DFT results

BaFeNa2O8V2 in C2/m, no. 12 / HSE / electronic dielectric constant: 3.61 / index of refraction: 1.90 / birefringence: 0.075 / optical reflectivity at photon energies below E_g: 0.096 / electronic polarizability: 21.3 Å³ per formula unit
Ca-La-Co-Ga compound CaLaCoGa in F-43m, no. 216 / LDA (remark: not the ground state) / electronic density of states near the Fermi level (within about 0.2 eV): 0.837 states/eV per atom / Fermi-surface average of v_F: 3.903 10⁵ m/s / largest local magnetic moment (spin contribution): 0.000 Bohr magnetons
Ce3Ru4Al12 in P63/mmc / r²SCAN (remark: metallic, and in good metals electrons carry most of the heat) / B/G ratio: 1.48 / v_l: 6.25 km/s / transverse sound velocity: 3.73 km/s / mean sound velocity v_m: 4.13 km/s / Debye characteristic temperature: 477 K / minimum lattice thermal conductivity: 1.2 W/m·K
Ca2HfPt4Ge3 in P-4m2 / r²SCAN / elastic modulus c11: 154 GPa / elastic modulus c12: 75.7 GPa / elastic modulus c13: 117 GPa / elastic modulus c33: 211 GPa / elastic modulus c44: 42.0 GPa / elastic modulus c66: 20.8 GPa
titanium silicide (Ti2Si) in Pnma, no. 62 / r²SCAN / Fermi-level DOS projected onto Ti 3d orbitals (per eV per Ti atom): 1.06 / Fermi-level DOS projected onto Si 3p orbitals (per eV per Si atom): 0.094
Hf-Pd-Cu compound HfPd5Cu2 in I4/mmm, no. 139 / r²SCAN / mean Bader charge on hafnium atoms: 1.87 e / mean Bader charge on palladium atoms: -0.46 e / mean Bader charge on copper atoms: 0.21 e
Ca2ZrPt3Ge4 in P-4m2 / r²SCAN / minimum platinum–germanium bond distance d_min: 2.50 angstrom / minimum zirconium–germanium bond distance d_min: 2.70 angstrom / minimum calcium–germanium bond distance d_min: 3.20 angstrom
cesium potassium copper fluoride (Cs2KCuF6) in Fm-3m, no. 225, -1.6% isotropic strain within the (111) plane / HSE12 / lowest q = 0 optical phonon frequency ν_opt (minus sign if imaginary): 63.41 cm^-1